| compound | symmetry | theory | result |
|---|---|---|---|
| Sn4SSeTe2 | Pm | r2SCAN+rVV10 | hole mass (harmonic mean over directions) 0.370 m_e |
| hexagonal LiTlPo | P63mc, hexagonal | HSE06 | theoretical band gap 0.61 eV |